Hf2GaSb3 (P-4m2) / rev-vdW-DF2 / unit cell volume (Z = 1): 132.7 Å³
Co2NiIn3 (P4/mmm) / DFT-r2SCAN (remark: doubtful) / unit cell volume: 90.61 Å³ / number of atoms in the cell: 6 / volume per atom: 15.10 Å³
ordered Hf0.75Zr0.25S2 (P-42m) / DFT-r2SCAN / unit cell volume: 244.1 Å³ / number of atoms in the cell: 12
MgTaPt6 (Cmmm) / DFT-r2SCAN / unit cell volume (16 atoms): 247.9 Å³ / volume per atom: 15.50 Å³
Cu4Cd4AsP3 (P-43m) / DFT-PBE / unit cell volume: 224.6 Å³ / number of formula units Z: 1
Lu2Zn4HfO4S5 (I-4m2) / DFT-r2SCAN / unit cell volume: 553.6 Å³ / number of atoms in the cell: 32
Co2GeSi (P21) / PET-OMat-S (machine-learned potential) / unit cell volume: 186.7 Å³ / number of formula units Z: 4
TaMoO4 (I41md) / PET-OMat-S (machine-learned potential) (remark: doubtful: it relaxed to a cell whose proportions differ from the given one's by over 8%) / unit cell volume (Z = 4): 298.6 Å³